DFT results

At the r²SCAN+U level, SrNiO3 in Pnma shows a D_calc of 5.36 g/cm³ and a ΔE vs. competing phases of -49 meV/atom.

According to PBE+U, RbVCl3 in P63/mmc has a D_calc of 2.90 g/cm³.

At the r²SCAN+rVV10 level, Cd2Ba2P2Te in R-3m, #166 shows a D_calc of 5.47 g/cm³, a ΔE vs. competing phases of 41 meV/atom and a cohesive energy of 3.49 eV per atom.

At the r2SCAN level, Ni3Th7 in P6_3mc, #186 shows a D_calc of 11.55 g/cm³, a cohesive energy of 5.81 eV per atom and a N(EF) of 1.08 per eV per atom.

In experiments on MgCl2 (R-3m), the density is 2.325 g/cm³ (chloromagnesite) and the cohesive energy is 245.69 kcal/mol (single crystal, 0 K). At the r²SCAN+rVV10 level, chloromagnesite (magnesium dichloride) shows a D_calc of 2.38 g/cm³, a ΔE vs. competing phases of -1445 meV/atom and a cohesive energy of 3.71 eV per atom.

According to PBE, Sn3Pt3Hf2Lu in I-4m2, #119 has a D_calc of 12.15 g/cm³, a ΔE vs. competing phases of 15 meV/atom, a cohesive energy of 5.76 eV per atom and a N(EF) of 0.41 per eV per atom.

At the r2SCAN level, IrLi in P-6m2, #187 shows a D_calc of 12.48 g/cm³, a cohesive energy of 4.61 eV per atom and a N(EF) of 0.54 per eV per atom.

In the lab, CaAl2Si2O8 (anorthite, triclinic, P-1) shows a density of 2.77 g/cm³. At the r2SCAN level, CaAl2Si2O8 in P-4 shows a D_calc of 2.56 g/cm³ and a cohesive energy of 6.34 eV per atom.